DFT results

According to r2SCAN+rVV10 shifted to the HSE06 gap, BaAg$_{2}$SeS (I4cm) has a refractive index at 589 nm (across c) of 2.78 and a refractive index at 589 nm (along c) of 2.65. According to r2SCAN+U shifted to the HSE06 gap, Cu$_{2}$NiSnO$_{4}$ (P2/m) has a refractive index at 589 nm (perpendicular to the ab plane) of 2.13, a refractive index at 589 nm (along b) of 2.37 and a refractive index at 589 nm (along a) of 2.40. According to r2SCAN+rVV10 shifted to the HSE06 gap, Ba$_{2}$Zr$_{6}$PCl$_{17}$ (I4/m) has a refractive index at 589 nm (across c) of 2.53 and a refractive index at 589 nm (along c) of 2.56. According to r2SCAN shifted to the HSE06 gap, Ta4Ni5Sn5 (I-4) has a refractive index at 589 nm (across c) of 4.76 and a refractive index at 589 nm (along c) of 5.35. At the r2SCAN shifted to the HSE06 gap level, NaTl$_{2}$Sc$_{3}$F$_{12}$ (R-3m) shows a refractive index at 589 nm (across c) of 1.56 and a refractive index at 589 nm (along c) of 1.60. According to r2SCAN+rVV10 shifted to the HSE06 gap, Ba2YAlSe5 (P-1) has a refractive index at 589 nm (nearly perpendicular to the bc plane) of 2.44, a refractive index at 589 nm (at 16° from c) of 2.46 and a refractive index at 589 nm (along b) of 2.50. According to r2SCAN+rVV10 shifted to the HSE06 gap, CsCdBr2F (P4/mmm) has a refractive index at 589 nm (across c) of 1.91 and a refractive index at 589 nm (along c) of 1.77. According to r2SCAN shifted to the HSE06 gap+SOC, Sr2Bi2O2Te3 (C2/m) has a refractive index at 589 nm (along b) of 4.32, a refractive index at 589 nm (at 23° from c) of 2.82 and a refractive index at 589 nm (at 54° from a) of 5.14.